Computed values

HgZn₂CdSe₄ (space group I4̄)
functional: HSE06
cell volume V: 415.8 Å³
number of formula units Z: 2
volume per atom: 25.99 Å³

PdKAs (space group P4/nmm)
functional: r²SCAN+rVV10
cell volume V: 143.3 Å³
number of atoms in the cell: 6

Pu3PtIn3Ge2 (space group P-62m)
functional: r2SCAN
cell volume V (Z = 1): 206.7 Å³
volume per atom: 22.97 Å³

CdSr₂O₃ (space group P3̄m1)
functional: r2SCAN
cell volume V: 94.21 Å³
number of atoms in the cell: 6

Th₂Tl₂O₅ (space group C2/m)
functional: r2SCAN
cell volume V (18 atoms): 373.7 Å³
volume per atom: 20.76 Å³

BiZrHf (space group P4/nmm)
functional: r²SCAN+rVV10
cell volume V (6 atoms): 146.2 Å³

karrooite (MgTi2O5) (space group Cmcm)
functional: rVV10
cell volume V: 374.7 Å³
number of formula units Z: 4
volume per atom: 11.71 Å³

magnesium titanium trioxide (MgTiO₃) (space group Cmcm)
functional: MACE-MPA-0 (machine-learned potential)
cell volume V (Z = 4): 198.4 Å³